Simulation summary

r2SCAN predicts that Cs2Pb2O3 (I213) has a shear modulus μ of 10 GPa and a tensile modulus of 25 GPa. r2SCAN predicts that Mg5Se4S (Immm) (at 300 K) has a frequency ω at which the normalized cumulative κ_L of 100 nm grains reaches 50% of 86 cm^-1 and a frequency ω at which the normalized cumulative κ_L of 100 nm grains reaches 90% of 188 cm^-1. HSE06 with spin–orbit coupling gives valence-band holes in churchite-(Y) (YPO₄·2H₂O) (remark: The holes are so heavy that they may hop rather than move in bands, which the calculation assumes) a Seebeck coefficient at 900 K and a carrier concentration of 1e+18 cm⁻³ of 888 μV K⁻¹, a Seebeck coefficient at 900 K and a carrier concentration of 1e+19 cm⁻³ of 690 μV K⁻¹, a Seebeck coefficient at 900 K and a carrier concentration of 1e+20 cm⁻³ of 492 μV K⁻¹ and a Seebeck coefficient at 900 K and a carrier concentration of 1e+21 cm⁻³ of 294 μV K⁻¹. rev-vdW-DF2 predicts that PbZnO₂ (Pnma, #62) (at 8 GPa) has a calculated energy gap of 1.74 eV. r2SCAN gives ScMn₂Si₂ (I4/mmm, #139) an unscreened plasma energy of the conduction electrons of 3.54 eV, a minimum unscreened ħω_p over polarizations of 3.37 eV, a solar energy absorption of an opaque layer of 46 %, a fraction of daylight transmitted by a 10-nm-thick film of 27 % and an average imaginary part of the interband relative permittivity (800–2500 nm) of 30. r2SCAN predicts that ZrRhGa (Pnma, #62) has a free-carrier plasma frequency of 2.82 eV, an RMS Fermi velocity of 3.43 ×10⁵ m/s, a resistivity–mean free path product (ρλ) of 23.1 ×10⁻¹⁶ Ω m², a minimum unscreened plasma frequency of 2.71 eV, a plasma frequency along the direction where it is highest of 2.99 eV and a resistivity–mean free path product along the best axis of 20.0 ×10⁻¹⁶ Ω m². rVV10 predicts that Pb₂Nb₂O₃(SeO₃)₄ (C2/c, #15) has a heat of formation of -1.59 eV per atom. HSE06 predicts that MnTiF₆ (R3̄, #148) has a heat of formation of -3.39 eV per atom. rVV10 predicts that Hf₃SeS₅ (R3, #146) has a frequency of the lowest Γ-point optical mode (negative values denote imaginary frequencies) of 51.21 cm^-1. r2SCAN gives BaAg₄Al₄ (P4₂/nmc, #137) an average partial charge on barium by Bader partitioning of 1.24 e, an average partial charge on silver by Bader partitioning of -1.23 e and an average partial charge on aluminum by Bader partitioning of 0.92 e. DD-RSH-CAM gives a V_O center in X2 phase Y₂SiO₅ (crystallographic site 8f, atomic coordinates (0.09, 0.5, 0.14)) (remark: further charges may be stable) a zero-phonon line energy E_ZPL for capture of a hole by the defect with charge -1 of 7.48 eV, a Franck–Condon shift for hole capture at charge -1 of 1.00 eV, an average phonon energy ⟨ħω⟩ for hole trapping at a defect of charge -1 of 65 meV, a HR factor S, lower limit (h⁺ capture, charge state -1) of 15.4, a classical hole capture barrier (q = -1) of 10.41 eV and an E_em (radiative h⁺ capture, initial charge -1) of 6.47 eV. PET-OMat-S (machine-learned potential) gives NbV₃Ni₂ (Fmm2, #42) a K_0 of 184 GPa.